Computed values

SevenNet-l3i5 (machine-learned potential) run on CNbV (P3m1) finished: unit cell volume (Z = 1) = 38.27 Å³
r2SCAN run on niobium (Nb) (Fd-3m) finished: unit cell volume = 448.6 Å³, number of atoms in the cell = 24, volume per atom = 18.69 Å³
vdW-DF-cx run on W2CoNi2Si4 (P3m1) finished: unit cell volume (9 atoms) = 125.3 Å³, volume per atom = 13.92 Å³
PET-OMAD-S (machine-learned potential) run on GaSn (I-4m2) finished: unit cell volume = 90.10 Å³, number of formula units Z = 2
PBE+D3(BJ) run on PtS2Se2Sn (Pm) finished: unit cell volume = 127.5 Å³, number of atoms in the cell = 6
r²SCAN+rVV10 run on F2I2Nb (Immm) finished: unit cell volume (20 atoms) = 512.2 Å³
PBE+U run on Co2Gd5In4 (Pbam) finished: unit cell volume (Z = 2) = 533.1 Å³
PBE run on AlCoHfRh (P4mm) finished: unit cell volume = 58.56 Å³, number of formula units Z = 1, volume per atom = 14.64 Å³
rev-vdW-DF2 run on tin selenide (SnSe) (R-3m) finished: unit cell volume (hexagonal axes, 12 atoms) = 347.6 Å³, volume per atom = 28.97 Å³
PBEsol run on ordered Ir2Si0.5Ge0.5 (Pmn2_1) finished: unit cell volume (12 atoms) = 164.7 Å³
optB88-vdW run on SeZr2 (P6_3/mmc) finished: unit cell volume (Z = 2) = 131.7 Å³
rev-vdW-DF2 run on Ga2InSe2Te (Cm) finished: unit cell volume = 683.7 Å³, number of formula units Z = 4, volume per atom = 28.49 Å³